{"compound": "tetragonal CaLaCo2N2", "space_group": "P-4m2, No. 115", "system": "double counting: fixed, bands: pbesol, kelvin: 600", "method": "PBEsol+DMFT at 600 K with a fixed double counting", "magnetic-ion share of the DMFT DOS at the gap edge where that share is smaller (0 if gapless or if a wide band sets the gap) [%]": 0.00}
{"compound": "YCoSn", "space_group": "Pnma", "system": "double counting: fixed, bands: pbesol, kelvin: 600", "method": "PBEsol+DMFT at 600 K with a fixed double counting", "magnetic-ion share of the DMFT DOS at the gap edge where that share is smaller (0 if gapless or if a wide band sets the gap) [%]": 0.00}
{"compound": "monoclinic CrHf7N4", "space_group": "Pm, No. 6", "system": "double counting: following, bands: pbesol, kelvin: 600", "method": "PBEsol+DMFT at 600 K", "magnetic-ion share of the DMFT DOS at the gap edge where that share is smaller (0 if gapless or if a wide band sets the gap) [%]": 0.00}
{"compound": "rhombohedral Ti4Mo2Fe7", "space_group": "R-3m, No. 166", "system": "double counting: fixed, bands: pbesol, kelvin: 600", "method": "PBEsol+DMFT at 600 K with a fixed double counting", "magnetic-ion share of the DMFT DOS at the gap edge where that share is smaller (0 if gapless or if a wide band sets the gap) [%]": 0.00}
{"compound": "cubic Co2Ni", "space_group": "Fd-3m, No. 227", "system": "j: 0.0, double counting: fixed, bands: pbesol, kelvin: 600", "method": "PBEsol+DMFT at 600 K with J = 0 eV and a fixed double counting", "magnetic-ion share of the DMFT DOS at the gap edge where that share is smaller (0 if gapless or if a wide band sets the gap) [%]": 0.00}
{"compound": "Ni3Pd6Te", "space_group": "C2/m", "system": "double counting: following, bands: r2scan, kelvin: 600", "method": "r²SCAN+DMFT at 600 K", "magnetic-ion share of the DMFT DOS at the gap edge where that share is smaller (0 if gapless or if a wide band sets the gap) [%]": 0.00}
{"compound": "rhombohedral ordered Hf0.5Ti0.5N", "space_group": "R-3m, No. 166", "method": "r²SCAN+DMFT at 600 K", "magnetic-ion share of the DMFT DOS at the gap edge where that share is smaller (0 if gapless or if a wide band sets the gap) [%]": 0.00}
{"compound": "trigonal YScVN3", "space_group": "P3m1, No. 156", "system": "double counting: fixed, bands: pbesol, kelvin: 600", "method": "PBEsol+DMFT at 600 K with a fixed double counting", "magnetic-ion share of the DMFT DOS at the gap edge where that share is smaller (0 if gapless or if a wide band sets the gap) [%]": 0.00}
{"compound": "cubic Fe4ZnSi3", "space_group": "Im-3m, No. 229", "system": "double counting: fixed, bands: pbesol, kelvin: 600", "method": "PBEsol+DMFT at 600 K with a fixed double counting", "magnetic-ion share of the DMFT DOS at the gap edge where that share is smaller (0 if gapless or if a wide band sets the gap) [%]": 0.00}
{"compound": "RbCrF6", "space_group": "R-3", "method": "PBEsol+DMFT at 600 K", "magnetic-ion share of the DMFT DOS at the gap edge where that share is smaller (0 if gapless or if a wide band sets the gap) [%]": 0.00}
{"compound": "cubic chromium monogermanide", "space_group": "P2_13, No. 198", "system": "double counting: fixed, bands: r2scan, kelvin: 600", "method": "r²SCAN+DMFT at 600 K with a fixed double counting", "magnetic-ion share of the DMFT DOS at the gap edge where that share is smaller (0 if gapless or if a wide band sets the gap) [%]": 0.00}
{"compound": "hexagonal MgFe3Ni3P4", "space_group": "P-6m2, No. 187", "system": "double counting: fixed, kelvin: 600", "method": "PBEsol+DMFT at 600 K with a fixed double counting", "magnetic-ion share of the DMFT DOS at the gap edge where that share is smaller (0 if gapless or if a wide band sets the gap) [%]": 0.00}
{"compound": "monoclinic Ru3O8", "space_group": "P2_1/c, No. 14", "system": "double counting: following, bands: pbesol, kelvin: 600", "method": "PBEsol+DMFT at 600 K", "magnetic-ion share of the DMFT DOS at the gap edge where that share is smaller (0 if gapless or if a wide band sets the gap) [%]": 0.00}
{"compound": "Mn2CuAl3", "space_group": "C2/m", "system": "double counting: fixed, bands: pbesol, kelvin: 600", "method": "PBEsol+DMFT at 600 K with a fixed double counting", "magnetic-ion share of the DMFT DOS at the gap edge where that share is smaller (0 if gapless or if a wide band sets the gap) [%]": 0.00}
{"compound": "rhombohedral Na4YTi3Se8", "space_group": "R-3m, No. 166", "system": "double counting: fixed, bands: pbesol, kelvin: 600", "method": "PBEsol+DMFT at 600 K with a fixed double counting", "magnetic-ion share of the DMFT DOS at the gap edge where that share is smaller (0 if gapless or if a wide band sets the gap) [%]": 0.00}
{"compound": "AcFe2Ge2", "space_group": "C2/m", "method": "r²SCAN+DMFT at 600 K with a fixed double counting", "magnetic-ion share of the DMFT DOS at the gap edge where that share is smaller (0 if gapless or if a wide band sets the gap) [%]": 0.00}